Simulation summary

At the r2SCAN+U level, Sr2NiTaO6 in I4/m shows a C11 of 289 GPa, a C12 of 91.4 GPa, a C13 of 116 GPa, a C33 of 213 GPa, a C44 of 84.0 GPa and a C66 of 78.3 GPa.
At the r2SCAN level, zinc orthotellurate (Zn3TeO6) in C2/c shows a C44 of 73.3 GPa, a C55 of 43.2 GPa, a C66 of 30.7 GPa, a C15 of -2.2 GPa, a C25 of 16.0 GPa and a C35 of -22.0 GPa.
At the r2SCAN level, BaLaAu2Zn2 in P-3m1 shows a C11 of 95.4 GPa, a C12 of 57.2 GPa, a C13 of 39.9 GPa, a C33 of 63.0 GPa, a C44 of 13.7 GPa and a C14 of 1.4 GPa.
According to r2SCAN+rVV10, C18H28N4O8 in P-1 has a C45 of -13.1 GPa, a C46 of -4.3 GPa and a C56 of 2.8 GPa.